Computed values

When titanium carbide (space group P63/mmc, hexagonal) is calculated with GFN1-xTB (tight binding), the unit cell volume is 46.31 Å³ and the number of formula units Z is 2.
We ran r2SCAN on Sn2Nb2O7 (space group I-42d, tetragonal) and found that its unit-cell volume is 602.4 Å³ and its number of atoms in the cell is 44.
When AuPb4 (space group Ccce, orthorhombic) is calculated with PET-MAD-S 1.6 (machine-learned potential), the unit cell volume (20 atoms) is 591.7 Å³.
We ran TM on AlGeNO2 (space group Imma, orthorhombic) and found that its cell volume V is 187.7 Å³ and its number of atoms in the cell is 20.
When TiVNi (space group I4mm, tetragonal) is calculated with PBEsol, the conventional cell volume is 78.28 Å³ and the number of formula units Z is 2.
When Mg4NiRhPd2Sb4 (space group I222, orthorhombic) is calculated with PET-OMat-S (machine-learned potential), the unit-cell volume (Z = 2) is 479.9 Å³.
When TaWS3Se (space group P3m1, trigonal) is calculated with PBE+D3(BJ), the volume of the conventional unit cell (6 atoms) is 112.0 Å³ and the volume per atom is 18.67 Å³.
We ran r2SCAN on Na2TlAlF6 (space group R3, rhombohedral) and found that its volume of the unit cell (hexagonal axes) is 430.5 Å³, its number of atoms in the cell is 30 and its volume per atom is 14.35 Å³.
We ran SevenNet-l3i5 (machine-learned potential) on NbAl2W12 (space group I4/m, tetragonal) and found that its volume of the unit cell (30 atoms) is 486.2 Å³.
When Sn2BO3Br (space group P321) is calculated with TPSS, the cell volume is 137.8 Å³ and the number of formula units Z is 1.
We ran PET-OMat-S (machine-learned potential) on IrCoAl2 (space group Fm-3m, cubic) and found that its unit cell volume (Z = 4) is 204.3 Å³.
When alpha-PbSnF4 (space group P4/nmm) is calculated with r2SCAN+rVV10, the volume of the unit cell (Z = 2) is 187.5 Å³.